crystal & symmetry & functional & net magnetic moment [μB/formula unit] \\
\hline
RbTiSe2 & R-3m & r2SCAN & 0.00 \\
LaLuO2 & R-3m & r2SCAN+rVV10 & 0.00 \\